Calculated properties

1. Cs2OsO2Cl4 [C2/m, monoclinic]: HSE06 calculated smallest direct gap 3.436 eV
2. InGa3P3Sb [P3m1], +1.6% biaxial strain in the (11-20) plane: HSE06 calculated smallest direct gap 0.233 eV, energy relative to the unstrained cell 6.082 meV/atom, mean in-plane stress, positive in tension 2.591 GPa
3. YCuSTe [P2_1/c, monoclinic], shear strain of +0.75% between the [010] and [100] directions: HSE06 calculated smallest direct gap 1.181 eV, hole mass (harmonic mean over directions) 0.435 m_e, energy relative to the unstrained cell 0.138 meV/atom, shear stress 0.267 GPa
4. BaMgAg2V2O8 [P-3, trigonal], +0.75% uniaxial deformation along [1-100]: AM05 calculated smallest direct gap 3.041 eV
5. Hg3In3As2PSe3 [Cm, monoclinic], (010) in-plane biaxial strain of +1.5%: HSE06 calculated smallest direct gap 0.213 eV, energy relative to the unstrained cell 5.468 meV/atom, mean in-plane stress, positive in tension 1.942 GPa
6. CaIn2SnO6 [R3, rhombohedral]: HISS calculated smallest direct gap 4.360 eV
7. RbZnInBr6 [P312, trigonal]: r²SCAN+D3(BJ)+SOC calculated smallest direct gap 3.205 eV
8. YSH [P-6m2, hexagonal]: TM calculated smallest direct gap 2.409 eV